Calculated properties

Crystal & Symmetry & Functional & Result \\
\hline
La2Cu2Ga & P4/mbm & r2SCAN & cell volume V (Z = 2) 229.4 Å³ \\
SnGeS2Se2 & P-3m1 & PBE+D3(BJ) & cell volume V (6 atoms) 134.9 Å³ \\
GeSb2Se2Te2 & I-4m2, no. 119 & MACE-MPA-0 (machine-learned potential) & cell volume V (Z = 2) 402.8 Å³; volume per atom 28.77 Å³ \\
Ba2SrIn2O6 & C2/m, no. 12 & HSE06 & cell volume V 741.8 Å³; number of atoms in the cell 44 \\